DFT results

Calculations on indium gallium arsenide (InGa5As6) (P3m1, No. 156) with r2SCAN meta-GGA yield a conventional cell volume (12 atoms) of 284.1 Å³.

With r²SCAN+rVV10, we obtain for Cu2BeGeSe4 (I-4, No. 82) a conventional cell volume of 319.8 Å³ and a number of formula units Z of 2.

Calculations on GeSi2O6 (C2, No. 5) with DFT (PBE) yield a conventional cell volume (18 atoms) of 238.1 Å³.

Calculations on ZrTaNi2Ge4 (P4mm) with DFT (PBEsol) yield a conventional cell volume of 121.0 Å³, a number of formula units Z of 1 and a volume per atom of 15.13 Å³.

Calculations on thallium neptunium bromide (TlNp2Br6) (C2/m, No. 12) with r²SCAN+rVV10 yield a volume of the conventional unit cell of 673.7 Å³, a number of atoms in the cell of 18 and a volume per atom of 37.43 Å³.

With r2SCAN meta-GGA, we obtain for Tl4As3Bi (Amm2, No. 38) a unit cell volume of 532.7 Å³ and a number of formula units Z of 2.

Calculations on the Sc-Ti compound ScTi5 (P-62m, No. 189) with DFT (PBEsol) yield a unit cell volume (Z = 1) of 105.8 Å³.

With MACE-MPA-0 (machine-learned potential), we obtain for the Ca-Cd-Pt-Zn compound CaCdPt5Zn5 (P3m1, No. 156) a cell volume of 215.1 Å³, a number of atoms in the cell of 12 and a volume per atom of 17.93 Å³.

Calculations on Gd(NO3)(OH)2 (P21, No. 4) with r²SCAN0 yield a unit cell volume of 179.3 Å³ and a number of atoms in the cell of 18.

Calculations on niobium tantalum carbide (Nb4TaC4) (I4/m, No. 87) with r2SCAN meta-GGA yield a cell volume (18 atoms) of 221.1 Å³.

Calculations on lanthanum yttrium titanium oxide (LaYTi2O6) (P-3m1, No. 164) with MACE-MPA-0 (machine-learned potential) yield a unit cell volume of 135.5 Å³ and a number of atoms in the cell of 10.

With r²SCAN+rVV10, we obtain for RbV2HS2 (P4/mmm, No. 123) a unit cell volume (Z = 1) of 106.7 Å³ and a volume per atom of 17.78 Å³.